r2SCAN+rVV10 gives Be4C3Ta (R-3m, No. 166) a calculated density of 6.69 g/cm3, an energy above the lowest-energy combination of other phases of 45 meV atom⁻¹, a cohesive energy of the solid of 6.24 eV/atom and a density of states at the Fermi level of 0.13 per eV per atom.